Calculated properties

According to DFT (r2SCAN), Ca1 O3 S1 in P2<sub>1</sub>/c has an rms displacement of O along the a axis at 298 K of 0.112 Å, an rms displacement of O along the b axis at 298 K of 0.097 Å and a u<sub>rms</sub>,∥c(O, 298 K) of 0.103 Å.
According to hybrid DFT (HSE06), Ba3 Mo1 O6 in C2/m ((010) plane strained biaxially by -1%) has a calculated minimum vertical band gap of 3.748 eV.
According to mBEEF, tungsten replacing molybdenum in Mo1 Ta2 in P4/nmm (1/8 substitution) (remark: doubtful: it includes the strain energy of another functional's geometry) has a substitution energy E<sub>sub</sub> of 0.1 eV.
According to DFT (r2SCAN), a neutral N vacancy in Zr8C5N3 in R-3m (N-rich) has an unrelaxed defect formation energy of 3.98 eV and a net moment change of 0.0 μ_B.
At the DFT (r2SCAN) level, Al1 Pt1 Ta1(110) surface in F-43m (outermost layer Al1 Pt1 Ta1, subsurface Al1 Pt1 Ta1) shows a WF of 4.4 eV.
At the a dielectric-dependent hybrid with spin–orbit coupling level, the β-AlIn<sub>0.25</sub>Ga<sub>0.75</sub>O<sub>3</sub>/β-Al<sub>0.75</sub>Ga<sub>1.25</sub>O<sub>3</sub> heterojunction on a (−201) β-Ga<sub>2</sub>O<sub>3</sub> substrate (remark: this method failed a lab check: barrier for holes) shows a valence band offset E<sub>v</sub>(β-AlIn<sub>0.25</sub>Ga<sub>0.75</sub>O<sub>3</sub>) − E<sub>v</sub>(β-Al<sub>0.75</sub>Ga<sub>1.25</sub>O<sub>3</sub>) of 0.0589 eV.
At the DFT (r2SCAN) level, C2 Ge2 Nb1 Ta3 in P3m1 shows a principal EFG component V<sub>zz</sub> at the Nb site of 0.22 ×10²¹ V/m², a niobium electric field gradient (EFG) asymmetry parameter of 0.00, a magnitude of e²qQ/h at the Nb site of 1.72 MHz and a highest-frequency Nb NQR line of 0.287 MHz.
At the hybrid DFT (HSE06) level, silicon replacing germanium adjacent to an oxygen monovacancy in argutite (GeO<sub>2</sub>) shows a binding energy (isolated defects minus complex) for p-type limit, E<sub>F</sub> = E<sub>v</sub> of 0.25 eV, a binding energy (isolated defects minus complex) for E<sub>F</sub> = E<sub>v</sub> + E<sub>g</sub>/2 of 0.25 eV, a binding energy (isolated defects minus complex) for n-type limit, E<sub>F</sub> = E<sub>c</sub> of 0.12 eV and a binding energy (isolated defects minus complex) for neutral pair from neutral constituents of 0.12 eV.
At the r2SCAN+D3(BJ) level, H1 Rb1 S1 in Cmcm ((001) plane strained biaxially by -1%) (remark: without LO-TO splitting) shows an ω<sub>max</sub>(Γ) of 2633 cm^-1.
According to DD-RSH-CAM, the lithium interstitial in β-TeO<sub>3</sub> has a trap level E<sub>t</sub> − E<sub>v</sub> (+1/0) of 4.02 eV and a trap depth E<sub>c</sub> − E<sub>t</sub> (+1/0) of 0.04 eV.
According to PBEsol+DMFT, silicon replacing oxygen in Cu1 O1 in P4<sub>2</sub>/mmc (1/16 substitution) has a largest long-lived d-shell local moment in the paramagnetic state of 0.833 μ_B and a largest instantaneous d-shell magnetic moment of 0.942 μ_B.
According to r2SCAN+rVV10, La4SiBi2 in I-42d has an occupation n_5d per La atom of 2.1, a band center ε_5d − E<sub>F</sub> of occupied La states of -1.97 eV, an occupation n_4f per La atom of 0.1, a band center ε_4f − E<sub>F</sub> of occupied La states of -1.47 eV, an occupation n_3p per Si atom of 3.0 and a band center ε_3p − E<sub>F</sub> of occupied Si states of -1.60 eV.